Simulation summary

* Sn₂CoO₂F₃ (Pc): r²SCAN+U+rVV10 density 5.60 g/cm³, energy above competing phases 98 meV/atom
* Ga₃InS₄ (P2₁/m): r²SCAN+rVV10 density 4.16 g/cm³, energy above competing phases 21 meV/atom, cohesive energy 3.74 eV/atom